Compound & Space group & System & Theory & Remark & Result \\
\hline
Ti6Rb2O13 & C2/m, no. 12 & temp. 300 K & r²SCAN & - & median mean free path of heat carriers 18 nm; median heat-carrier speed 3.2 km s⁻¹; median lifetime of the phonons responsible for heat conduction 6.3 ps \\
sillimanite (Al2SiO5) & Pnma & Cl on O's site, site 4c at 0.0 0.25 0.52, in the growth that favours it most & r2SCAN with HSE06 band edges & - & midgap formation energy 0.49 eV \\
InFe2I8 & Cm, no. 8 & - & r2SCAN+U+rVV10 shifted to the HSE06 gap & - & nb(589 nm) 2.37; n(589 nm) at 10° from c 2.59; real part of the refractive index at 589 nm with the electric field 12° off the a axis 2.84 \\
spinel Sn3N4 & Fd-3m & O on N's site, in equilibrium with the phases into which the crystal would decompose & r2SCAN with HSE06 band edges & Its formation energy is below zero at every Fermi level, so either the crystal takes up this defect in bulk, or a competing phase that would limit it isn't listed & defect formation energy at the valence band maximum (q = +1) -1.81 eV; defect formation energy at the valence band maximum (q = 0) -0.18 eV \\
ZnRh2Sc & P4/mmm, no. 123 & - & r²SCAN & - & ħω_p (intraband, unscreened) 5.12 eV; minimum unscreened ħω_p over polarizations 4.79 eV; energy of the lowest plasmon mode 12.49 eV; −ε′/ε″ (633 nm) 0.09; solar absorptance of an opaque sample 44 %; visible light transmittance of a 10 nm film 29 % \\
Pt4Pd5Fe2 & P2/m, no. 10 & - & r²SCAN & - & size of the spin moment per iron atom with spin-orbit interaction included 3.35 Bohr magnetons; size of the spin moment per palladium atom with spin-orbit interaction included 0.22 Bohr magnetons; size of the spin moment per platinum atom with spin-orbit interaction included 0.37 Bohr magnetons; spin contribution to the total magnetic moment with SOC 9.10 μB per formula unit \\
Rh6SrGeSb3 & P-6m2, no. 187 & - & r²SCAN & - & electric field gradient Vzz at Sr -1.84 ×10²¹ V/m²; asymmetry parameter of the electric field gradient at Sr 0.00; magnitude of the Sr quadrupole coupling constant 13.6 MHz; highest Sr NQR frequency 2.27 MHz; electric field gradient Vzz at Ge -1.24 ×10²¹ V/m²; asymmetry parameter of the electric field gradient at Ge 0.00 \\
Bi4SnTe7 & P-3m1 & (10-14) surface & r2SCAN+rVV10 & - & γ_surf 0.4 J/m² \\
CoYB4 & Pbam, no. 55 & - & r²SCAN & - & electric field gradient Vzz at Y -1.41 ×10²¹ V/m²; asymmetry parameter of the electric field gradient at Y 0.07; electric field gradient Vzz at Co 5.57 ×10²¹ V/m²; asymmetry parameter of the electric field gradient at Co 0.31; magnitude of the Co quadrupole coupling constant 56.6 MHz; highest Co NQR frequency 12.0 MHz \\
MnZn2F6 & R3, no. 146 & - & r2SCAN+U & - & calculated energy band gap 2.8 eV \\
CuPd3Fe(100) surface & Cmcm, no. 63 & t_film = 3.9 Å & LDA & doubtful: it includes the strain energy of another functional's geometry & γ_surf 2.3 J/m² \\
GaHg2CuS4 & Fmm2, no. 42 & - & HSE & doubtful: it includes the strain energy of another functional's geometry & ΔE vs. I-4 order 12.78 meV atom⁻¹ \\